Calculated properties

compound; symmetry; theory; remark; result
Th₄Mn₆Ge₄C₃; Pmmm; r²SCAN; the magnetic order is undecided; "largest atomic moment 3.72 μB; magnetisation 0.02 T; size of the spin polarisation at Fermi level 6 %; lead of parallel spins over the best other order -196 meV per magnetic atom"
PbCuO2; P4/nmm; r2SCAN+rVV10; -; "largest atomic moment 0.47 μB; magnetisation 0.00 T; lead of parallel spins over the best other order -45 meV per magnetic atom"
Cs2AgFeF6; P4/mmm; r2SCAN+U; -; "largest atomic moment 4.03 μB; magnetisation 0.00 T; lead of parallel spins over the best other order -38 meV per magnetic atom"
CuNi₄O₅; I4/m; r2SCAN+rVV10; -; "largest atomic moment 1.56 μB; magnetisation 0.00 T; lead of parallel spins over the best other order -111 meV per magnetic atom"